Calculated properties

* RbCuPu2S4 (Cmcm): r2SCAN absolute value of the spin moment μ_S at the Pu site (SOC included) 4.54 Bohr magnetons
* MgHf4SnC2 (P-6m2): r2SCAN unscreened Drude plasma energy 3.81 eV, smallest principal Drude plasma energy ħω_p 1.64 eV, lowest plasmon energy 17.16 eV, plasmonic figure of merit −ε′/ε″ at 633 nm 0.26, absorptance averaged over the solar spectrum in the opaque limit 46 %, fraction of daylight transmitted by a 10-nm-thick film 33 %
* a-SiO2/largely crystalline HfO2 with a dipole layer of mixed oxide, 50% Sn plus 50% Sr: r2SCAN with HSE06's opening (remark: a learned potential made the glass) theoretical bandgap (slab calculation) 3.865 eV
* WMoS4, S_W^{0} defect in a sheet, calculated in a cell of 24 atoms: SCAN+rVV10 E_vac − E_CBM 5.33 eV